1. YPd2 (space group Fd-3m): PBEsol+DMFT electronic specific-heat coefficient γ 2.586 mJ/(mol K²)
2. Co6InGa3Al2 (space group Cm): PBEsol+DMFT electronic specific-heat coefficient γ 24.46 mJ/(mol K²)